DFT results

- LiInTe in P4/nmm: r2SCAN+rVV10 total magnetic moment 0.00 μB per formula unit
- SnAs2Te4 in R3m: r2SCAN+rVV10 magnetic moment 0.00 μB per formula unit
- Cr3MoFe2 in Amm2: r2SCAN (remark: doubtful; another spin order may be lower) magnetic moment 5.37 μB per formula unit
- BaRhH8 in Fm-3m: r2SCAN magnetic moment 0.00 μB per formula unit
- Co10Ni2Pd4N3 in I4/mmm: r2SCAN net magnetic moment 20.83 μB per formula unit
- NdAlSi2 in P-3m1: BLYP+U+SOC (remark: another spin order may be lower) magnetic moment 3.03 μB per formula unit
- antiperovskite Ho3InN: r2SCAN (remark: 4f moments left out) magnetic moment per formula unit 0.00 μB
- NaBCl4 in I-42m: r2SCAN+rVV10 net moment 0.00 μB/formula unit
- Pd2Si in I4/mmm: r2SCAN magnetic moment per formula unit 0.00 μB
- Au6AlSi in Pmc21: r2SCAN net moment per formula unit 0.00 μB
- LaHfFe2 in P2/m: r2SCAN net moment per formula unit 3.8 μB
- Cs2Li2SnO4 in P-1: r2SCAN total magnetic moment per formula unit 0.00 μB
- Ba8Ta7ReO16N8 in P4mm: r2SCAN total spin moment per formula unit 0.00 μB
- ZrTi5C3 in C2/m: PBEsol magnetic moment per formula unit 0.00 μB
- Mn6NiBi2 in P-62m: HSE03 (remark: doubtful) total spin moment per formula unit 0.42 μB
- SmO2 in C2/m: mTASK (remark: other calculations of this phase find no net moment) magnetic moment 5.00 μB/formula unit
- Sr2VTaO6 in P4/mmm: PBE (remark: another spin order may be lower) net magnetic moment 1.99 μB/formula unit
- Li7PtO6 in R3: r2SCAN magnetic moment 1.00 μB/formula unit
- Ni3RhAg2Cu6 in I4mm: PBEsol (remark: another spin order may be lower) magnetic moment per formula unit 1.05 μB
- Ti4TaC5 in I4/m: r2SCAN net moment 0.00 μB/formula unit
- Pb2Sc7N6 in P63/mmc: r2SCAN+rVV10 (remark: the magnetic order is undecided) magnetic moment per formula unit 0.66 μB
- CsRb2CrCl6 in P21/c: r2SCAN+U+rVV10 magnetic moment per formula unit 3.0 μB
- Cs3RbAu4 in P63/mmc: r2SCAN net magnetic moment 0.00 μB per formula unit
- Fe21Ti9O40 in P1: r2SCAN+U magnetic moment per formula unit 76.00 μB
- TlFeH6 in R-3: r2SCAN (remark: not the ground state) net moment 2.09 μB/formula unit
- Hf3FeCo2 in P4/mmm: optB88-vdW (remark: doubtful; another spin order may be lower) M_tot per f.u. 0.83 Bohr magnetons
- MnPt5 in Cmmm: rev-vdW-DF2 magnetic moment 4.60 μB per formula unit
- LiTi4Ga5 in P4/m: r2SCAN magnetic moment per formula unit 0.00 μB
- Mn6Ni16Si7 G-phase: r2SCAN net moment per formula unit 0.00 μB
- NaBa3GaAs2Te2 in P21/c: r2SCAN+rVV10 total spin moment 0.00 μB per formula unit
- RbKMnCl4 in P21/m: r2SCAN+U+rVV10 (remark: the magnetic order is undecided) magnetic moment 0.00 μB per formula unit
- NiIrH6 in P-1: r2SCAN M_tot per f.u. 0.11 Bohr magnetons